DFT results

Q: What does r2SCAN+rVV10 give for rhombohedral CdAlSbTe (space group R3m, No. 160)?
A: The vibrational contribution to the entropy at 50 K is 29.6 J/(mol K), the vibrational contribution to the entropy at 100 K is 67.6 J/(mol K), the vibrational contribution to the entropy at 200 K is 122.8 J/(mol K), the vibrational contribution to the entropy at 298 K is 159.2 J/(mol K), the vibrational contribution to the entropy at 600 K is 226.8 J/(mol K) and the vibrational contribution to the entropy at 1000 K is 277.2 J/(mol K).

Task: estimate the r²SCAN result for tetragonal intermetallic La₅Pt₃Cu₂Al₁₅ (space group I4mm, No. 107).
Answer: convex hull distance ΔE_hull 0.0 meV per atom, cohesive energy of the solid 4.69 eV per atom, DOS(EF) 0.42 per eV per atom, unrenormalised electronic heat capacity coefficient 24.8 mJ/(mol K²), ρ_calc 5.99 g/cm3 and SOC-corrected formation energy -0.756 eV per atom

Task: estimate the r²SCAN result for rhombohedral lithium rhodium silicide (Li₂RhSi₂) (space group R-3m, No. 166).
Answer: convex hull distance ΔE_hull 18 meV per atom, cohesive energy of the solid 4.13 eV per atom, DOS(EF) 0.23 per eV per atom, unrenormalised electronic heat capacity coefficient 2.70 mJ/(mol K²) and ρ_calc 4.63 g/cm3

Q: What does r2SCAN+U give for tetragonal neptunium molybdenum oxide (NpMo₂O₆) (space group P4₂/mnm, No. 136)?
A: The convex hull distance ΔE_hull is 106 meV per atom, the DOS(EF) is 0.19 per eV per atom, the unrenormalised electronic heat capacity coefficient is 4.05 mJ/(mol K²), the ρ_calc is 7.59 g/cm3 and the density of states at the Fermi level with spin-orbit coupling is 0.20 per eV per atom.

Q: What does r²SCAN give for tetragonal intermetallic YScRu (space group I4mm, No. 107)?
A: The convex hull distance ΔE_hull is 51 meV per atom, the cohesive energy of the solid is 5.21 eV per atom, the DOS(EF) is 0.38 per eV per atom, the unrenormalised electronic heat capacity coefficient is 2.67 mJ/(mol K²) and the ρ_calc is 5.78 g/cm3.

Q: What does r²SCAN give for tetragonal intermetallic Y₆PdZn (space group I4/mmm, No. 139)?
A: The convex hull distance ΔE_hull is 74 meV per atom, the cohesive energy of the solid is 4.06 eV per atom, the DOS(EF) is 0.98 per eV per atom, the unrenormalised electronic heat capacity coefficient is 18.48 mJ/(mol K²) and the ρ_calc is 5.22 g/cm3.

Task: estimate the r2SCAN+rVV10 result for C₇₉H₂₁ glass (2.171 g/cc) (remark: a learned potential made the glass).
Answer: vibrational contribution to the entropy at room temperature 0.591 k_B per atom and zero-point energy per atom 197 meV per atom

Q: What does PBEsol+DMFT give for orthorhombic intermetallic LaRh₂Pt₃ (space group Cmmm, No. 65)?
A: The electronic heat capacity coefficient is 13.674 mJ/(mol K²).

Task: estimate the r²SCAN result for Cr2NiRh (space group Pmmn).
Answer: convex hull distance ΔE_hull 16 meV per atom, cohesive energy of the solid 4.33 eV per atom, DOS(EF) 0.83 per eV per atom, unrenormalised electronic heat capacity coefficient 7.80 mJ/(mol K²) and ρ_calc 8.71 g/cm3

Q: What does r²SCAN give for tetragonal LaCr₂Si₂C (space group P4/mmm, No. 123)?
A: The convex hull distance ΔE_hull is 26 meV per atom, the cohesive energy of the solid is 5.06 eV per atom, the DOS(EF) is 0.45 per eV per atom, the unrenormalised electronic heat capacity coefficient is 6.36 mJ/(mol K²) and the ρ_calc is 5.74 g/cm3.

Q: What does PBEsol+DMFT give for a (111)-oriented surface of cubic cobalt silicide (Co₃Si) (space group Pm-3m, No. 221) (11.9 Å film)?
A: The electronic heat capacity coefficient is 46.88 mJ/(mol K²).

Q: What does PBEsol+DMFT give for infinite-layer SrCuO₂ (space group P4/mmm, No. 123) (+2.25% shear strain between [110] and [001])?
A: The electronic heat capacity coefficient is 2.808 mJ/(mol K²).

Q: What does r2SCAN+U give for triclinic Mg₇NiSi₄O₁₆ (space group P-1, No. 2)?
A: The CV,m at 50 K is 25 J/(mol K), the CV,m at 100 K is 134 J/(mol K), the CV,m at 200 K is 344 J/(mol K), the CV,m at 298 K is 470 J/(mol K), the CV,m at 600 K is 619 J/(mol K) and the CV,m at 1000 K is 666 J/(mol K).

Task: estimate the PBEsol+DMFT result for tetragonal yttrium zirconium titanium phosphide (YZrTi₂P₂) (space group I4mm, No. 107).
Answer: electronic heat capacity coefficient 14.142 mJ/(mol K²)

Q: What does r²SCAN give for hexagonal intermetallic Y₆MnSn₂ (space group P-62m, No. 189)?
A: The convex hull distance ΔE_hull is 15 meV per atom, the cohesive energy of the solid is 4.34 eV per atom, the DOS(EF) is 0.59 per eV per atom, the unrenormalised electronic heat capacity coefficient is 12.60 mJ/(mol K²), the ρ_calc is 5.32 g/cm3 and the SOC-corrected formation energy is -0.514 eV per atom.

Task: estimate the r²SCAN result for orthorhombic intermetallic La₈Ga₂Al (space group Immm, No. 71).
Answer: convex hull distance ΔE_hull 76 meV per atom, cohesive energy of the solid 3.99 eV per atom, DOS(EF) 1.06 per eV per atom, unrenormalised electronic heat capacity coefficient 27.5 mJ/(mol K²) and ρ_calc 6.28 g/cm3

Q: What does r²SCAN give for La3Rh2Ir7 (space group R-3m)?
A: The convex hull distance ΔE_hull is 0.0 meV per atom, the cohesive energy of the solid is 6.65 eV per atom, the DOS(EF) is 0.87 per eV per atom, the unrenormalised electronic heat capacity coefficient is 24.5 mJ/(mol K²), the ρ_calc is 14.82 g/cm3 and the SOC-corrected formation energy is -0.613 eV per atom.

Task: estimate the r²SCAN result for La2Ni4CuSn3 (space group P-4m2).
Answer: convex hull distance ΔE_hull 48 meV per atom, cohesive energy of the solid 4.46 eV per atom, DOS(EF) 0.68 per eV per atom, unrenormalised electronic heat capacity coefficient 16.0 mJ/(mol K²), ρ_calc 7.97 g/cm3 and SOC-corrected formation energy -0.451 eV per atom

Q: What does r²SCAN give for tetragonal intermetallic Ca₄ZrPd₅ (space group P4/mmm, No. 123)?
A: The convex hull distance ΔE_hull is 16 meV per atom, the cohesive energy of the solid is 4.12 eV per atom, the DOS(EF) is 0.41 per eV per atom, the unrenormalised electronic heat capacity coefficient is 9.7 mJ/(mol K²) and the ρ_calc is 6.18 g/cm3.

Task: estimate the r²SCAN result for orthorhombic ordered TiGa₀.₇₅Al₀.₂₅ (space group Pmmm, No. 47).
Answer: convex hull distance ΔE_hull 4 meV per atom, cohesive energy of the solid 4.36 eV per atom, DOS(EF) 0.64 per eV per atom, unrenormalised electronic heat capacity coefficient 3.02 mJ/(mol K²) and ρ_calc 5.70 g/cm3

Task: estimate the r²SCAN result for orthorhombic intermetallic Cu₁₄AuZn (space group Amm2, No. 38).
Answer: convex hull distance ΔE_hull 20 meV per atom, cohesive energy of the solid 3.72 eV per atom, DOS(EF) 0.29 per eV per atom, unrenormalised electronic heat capacity coefficient 10.9 mJ/(mol K²), ρ_calc 9.96 g/cm3 and SOC-corrected formation energy -0.016 eV per atom

Q: What does r²SCAN give for orthorhombic magnesium nickel phosphide (MgNi₂P) (space group Pnma, No. 62)?
A: The CV,m at 50 K is 14.8 J/(mol K), the CV,m at 100 K is 46.0 J/(mol K), the CV,m at 200 K is 78.0 J/(mol K), the CV,m at 298 K is 88.8 J/(mol K), the CV,m at 600 K is 96.8 J/(mol K) and the CV,m at 1000 K is 98.8 J/(mol K).

Q: What does PBEsol+DMFT give for Co2S (space group Cmcm) (at 4 GPa)?
A: The electronic heat capacity coefficient is 7.686 mJ/(mol K²).

Task: estimate the r2SCAN+rVV10 result for rhombohedral PtP₂S₆ (space group R3, No. 146).
Answer: CV,m at 50 K 37.8 J/(mol K), CV,m at 100 K 94.5 J/(mol K), CV,m at 200 K 158.4 J/(mol K), CV,m at 298 K 187.2 J/(mol K), CV,m at 600 K 213.3 J/(mol K) and CV,m at 1000 K 220.5 J/(mol K)